Crystal	Space group	Method	Result
tetragonal Tc₃P	I4̄2m, No. 121	DFT (r2SCAN)	magnetic moment 0.00 μB/formula unit
Sr3In4Se5	P-3m1	r²SCAN+rVV10	total spin moment 0.00 μB per formula unit
rhombohedral K₅Ni₂F₁₂	R3m, No. 160	r²SCAN+U	magnetic moment 3.00 μB/formula unit
monoclinic LiZnAuCl₄	P2, No. 3	r²SCAN+rVV10	magnetic moment 0.00 μB per formula unit